formula	space group	method	result
KIF$_6$	R-3, no. 148	r2SCAN	energy above hull 29 meV/atom; cohesive energy 2.94 eV/atom; density 3.72 g/cm³; formation energy with spin-orbit coupling -2.004 eV/atom
YSc$_2$Si$_4$	Cmcm, no. 63	r2SCAN	density 3.76 g/cm³; energy above competing phases 77 meV/atom; cohesive energy 5.10 eV/atom; states at Fermi level 0.31 per eV per atom